monoclinic C$_8$H$_{10}$K$_2$N$_2$Zn in C2/c / r2SCAN+rVV10 / m$_e$*[010] 2.8 mₑ / conduction-band effective mass at 10° from the c axis 6.8 mₑ / effective mass of electrons at an angle of 10° to the normal of the (100) plane 10 mₑ
Hg3BeTe4 in I-42m / HSE06 + spin-orbit coupling / undoped electrical conductivity over relaxation time at 300 K 5.9e-06 ×10¹⁸ per Ω m s / undoped electrical conductivity over relaxation time at 600 K 0.0067 ×10¹⁸ per Ω m s / undoped electrical conductivity over relaxation time at 900 K 0.087 ×10¹⁸ per Ω m s
orthorhombic GeSi$_2$O$_6$ in P2$_1$2$_1$2$_1$ / HSE06 / calculated E$_g$ 6.62 eV
monoclinic Ga$_2$Eu$_3$ in C2/c / r²SCAN / g(E$_F$) 0.84 per eV per atom
SrCa2Se3 in P-3m1, interstitial H / HSE06 / trap level E$_t$ − E$_v$ (+1/-1) 1.65 eV / trap depth E$_c$ − E$_t$ (+1/-1) 1.32 eV
hexagonal Ta$_3$K$_3$Si$_2$O$_{13}$ in P$\bar{6}$2m / r²SCAN / Pugh's ratio B/G 1.43 / longitudinal sound velocity 6.42 km/s / S-wave velocity V$_S$ 3.86 km/s / average elastic wave velocity v$_m$ 4.27 km/s / Debye characteristic temperature 537 K / minimum lattice thermal conductivity 1.4 W/m-K
trigonal IrZrAs in P31m, neutral As monovacancy (next to 6 Ir and 3 Zr), 27 atoms per supercell, pure elements as reference / GGA-PBEsol / formation enthalpy 0.35 eV
YScTa2Ir4Sb4 in Pm / PET-OMAD-S (machine-learned potential) / volume per atom 20.6 Å³ per atom
monoclinic Lu$_3$YO$_8$ in Cm / GGA-PBEsol / lowest ω$_{opt}$(Γ) (< 0 if imaginary) 97.24 1/cm
monoclinic SnBi$_2$Ag$_3$Se$_6$ in C2/m / r²SCAN / ρλ along the worst axis 51.8 ×10⁻¹⁶ Ω m²
P63/mcm Zr5Ge3(10-10) on Pnma CaZrO3(100) / r2SCAN+rVV10 / minimum atom–atom distance between film and substrate 2.01 Å / interface dipole (ID) 0.675 eV
orthorhombic CoSr$_4$SbO$_8$ in Cmmm, at 300 kelvin / r2SCAN+U / median mean free path (MFP) of heat-conducting phonons 2.3 nm / v$_{median}$ of heat-carrying phonons 2.8 km/s / τ$_{median}$ of heat-conducting phonons 1.0 ps
LiNbO3-type ZnPbO$_3$ / r²SCAN / Pb-projected mean phonon frequency 132 1/cm / Zn-projected mean phonon frequency 168 1/cm / O-projected mean phonon frequency 394 1/cm
orthorhombic Li$_3$NaSi$_6$ in Pnma / r²SCAN / Pugh's ratio B/G 1.23 / longitudinal sound velocity 7.45 km/s / S-wave velocity V$_S$ 4.66 km/s / average elastic wave velocity v$_m$ 5.13 km/s / Debye characteristic temperature 589 K / minimum lattice thermal conductivity 1.4 W/m-K
Pnnm CaBr2(110) on R-3c Al2O3(11-23) / r2SCAN+rVV10 with HSE06 band edges / valence-band edge of CaBr$_2$ above that of Al$_2$O$_3$ 0.898 eV / conduction-band edge of CaBr$_2$ above that of Al$_2$O$_3$ -1.41 eV
Pb5Ge3O11 in P3 / r²SCAN / enthalpy of formation -1.57 eV/atom